First-principles data

Formula & Symmetry & Functional & Remark & Seebeck tensor component S_aa at 600 K without doping [uV/K] & Seebeck tensor component S_aa at 900 K without doping [uV/K] & Intrinsic S_cc(600 K) [uV/K] & Intrinsic S_cc(900 K) [uV/K] \\
\hline
TlPt2S3 & P-3m1 & r2SCAN+SOC & The undoped crystal's own electrons and holes change the coefficient by 10 μV/K or more up to 10¹⁹ per cm³ at 900 K, and the second set's often at heavier doping and lower temperature too. Those values hang on the gap, and on giving electrons and holes the same relaxation time. r2SCAN usually makes a gap too narrow. HSE06 gives these bands a gap of 1.51 eV & -354 & -300 & -173 & -156 \\